When CuAu-ordered CuAlSe2 (P-4m2) is calculated with r²SCAN+rVV10, the theoretical direct band gap is 1.20 eV. Measurements on CuAlSe2 (chalcopyrite, I-42d) find a band gap of 2.65 eV (110 K, direct).
We ran PET-OMAD-S (machine-learned potential) on trigonal Mg6Pd2Zn (P-3m1) and found that its formation energy is -0.3 eV/atom.
We ran DFT (PBEsol) on MgPd2Cu (Fm-3m) and found that its volume is 14 Å3/atom.
We ran r2SCAN meta-GGA on RuPdCu (R-3m) and found that its volume is 13 Å3/atom.
We ran r²SCAN+U on SrCrF6 (C2/m) and found that its absolute difference between majority- and minority-spin VBM energies is 1.20 eV and its energy separation between the spin-up and spin-down conduction band minima is 1.52 eV.
We ran r2SCAN meta-GGA on cubic NbPtCu4 (F-43m) and found that its lightness in the CIE L*a*b* color space is 79, its a* coordinate in CIELAB color space is -4, its CIE 1976 b* coordinate is 3 and its chroma C* is 5.
We ran r2SCAN meta-GGA on Rh3B2 (R-3c) and found that its average net Bader charge per Rh atom is -0.11 e and its average net Bader charge per B atom is 0.16 e.
When tetragonal RbMnSb (P4/nmm) is calculated with DFT (PBEsol) (remark: doubtful), the average electron effective mass is 1.50 m0.
When orthorhombic Ce2ThS5 (Pnma) is calculated with r²SCAN shifted to the HSE06 gap, the theoretical absorption onset energy minus bandgap is 0.05 eV, the lowest photon energy with direct absorption coefficient α_dir ≥ 10 μm⁻¹ is 3.83 eV, the absorption coefficient at 589 nm from direct transitions is 0.00 per μm and the ideal solar cell efficiency for a 0.5 μm thick absorber with direct absorption only is 15.4 %.
We ran r²SCAN+U on brownmillerite-type Sr2Fe2O5 (Ima2) (for T = 300 K) and found that its cubic anharmonic force as a percentage of the harmonic force at classical thermal displacements is 17, its percent 4-phonon contribution to τ⁻¹ of heat-carrying phonons is 17 and its coherence contribution to lattice thermal conductivity in percent is 27.
We ran r2SCAN meta-GGA on cubic Sr3Pt4Sn4 (I-43m) and found that its imaginary part of the dielectric constant due to interband transitions at 0.5 eV is 44, its imaginary part of the dielectric constant due to interband transitions at 0.75 eV is 48, its imaginary part of the dielectric constant due to interband transitions at 1 eV is 43, its imaginary part of the dielectric constant due to interband transitions at 1.25 eV is 35, its imaginary part of the dielectric constant due to interband transitions at 1.5 eV is 24 and its imaginary part of the dielectric constant due to interband transitions at 2 eV is 12.
We ran r2SCAN meta-GGA on triclinic NdMoO4Br (P-1) and found that its nearest-neighbour Mo–O distance is 1.74 Å, its nearest-neighbour Nd–O distance is 2.39 Å and its nearest-neighbour Nd–Br distance is 2.98 Å.
We ran r2SCAN meta-GGA on monoclinic EuCdB5O10 (P2_1/c) (for T = 600 K) and found that its median phonon MFP for thermal transport is 15 nm, its median vg (heat carriers) is 2.8 km s⁻¹ and its median phonon lifetime (heat-carrying modes) is 4.5 ps.
When tetragonal CaPt4Zn8 (I4/mmm) is calculated with r2SCAN meta-GGA, the bulk modulus B is 126 GPa.
When the RbF (100)/Rb2HgO2 (001) interface is calculated with r²SCAN+rVV10, the work of separation W_sep is 0.569 J/m², the d_min (film–substrate) is 2.68 Å and the interface dipole potential is 1.07 eV.
We ran HSE06 hybrid DFT on monoclinic CsAuSiSe3 (C2/m) and found that its theoretical direct band gap is 2.55 eV, its theoretical band gap with SOC is 2.29 eV and its theoretical direct band gap with SOC is 2.53 eV.
We ran r2SCAN meta-GGA on Hf2MnNi9 (P4/mmm) and found that its nearest-neighbour Mn–Ni distance is 2.51 Å, its dNN(Ni–Ni) is 2.51 Å and its nearest-neighbour Hf–Ni distance is 2.59 Å.
When monoclinic LaAgTe2 (P2_1/c) is calculated with r2SCAN meta-GGA, the r2SCAN-calculated gap in the absence of spin-orbit effects is 0.99 eV.
When Lu(OH)2Cl (Pnma) is calculated with r²SCAN+rVV10, the nearest-neighbour O–H distance is 0.97 Å, the nearest-neighbour Lu–O distance is 2.28 Å and the nearest-neighbour H–Cl distance is 2.44 Å.
We ran DFT-LDA on orthorhombic ordered In0.4Ga0.6P0.4As0.6 (Imm2) (+2% (001) biaxial strain) (remark: doubtful: the gap is so narrow that the bands may be crossed or inverted) and found that its theoretical min. direct gap is 0.024 eV.
We ran r²SCAN+rVV10 with HSE06 band edges on Sb2S3 (100) with a cubic La2O3 (110) overlayer and found that its barrier height for holes going from La2O3 to Sb2S3 is -1.25 eV and its barrier height for electrons going from Sb2S3 to La2O3 is 1.88 eV.
We ran r²SCAN+U on tetragonal BaCoF4 (I4/mcm) and found that its total magnetic moment per atom is 0.5 Bohr magnetons per atom.
We ran r²SCAN shifted to the HSE06 gap on tetragonal aluminum orthotantalate (I4_1md) and found that its lowest photon energy with direct absorption coefficient α_dir ≥ 1 μm⁻¹ is 5.12 eV, its theoretical absorption onset energy minus bandgap is 0.81 eV, its lowest photon energy with direct absorption coefficient α_dir ≥ 10 μm⁻¹ is 5.63 eV, its absorption coefficient at 589 nm from direct transitions is 0.00 per μm and its ideal solar cell efficiency for a 0.5 μm thick absorber with direct absorption only is 0.0 %.
When orthorhombic Ti3Ta2Rh (Cmmm) is calculated with r2SCAN meta-GGA, the plasma energy ħω_p is 3.32 eV, the rms electron group velocity at EF is 2.60 ×10⁵ m/s, the figure of merit ρ0λ is 13.0 ×10⁻¹⁶ Ω m², the min. plasma freq. is 2.81 eV, the maximum plasma frequency is 3.61 eV and the figure of merit ρλ along the optimal transport axis is 11.0 ×10⁻¹⁶ Ω m².